## In3Al2PAs4 (R3m)
GFN1-xTB (tight binding) results
volume of the unit cell (hexagonal axes): 738.4 Å³
number of formula units Z: 3